Compound & Space group & Method & Unit cell volume (Z = 2) [Å³] \\
\hline
ZrWSi$_2$ & P2$_1$/m, monoclinic & HSE & 125.5 \\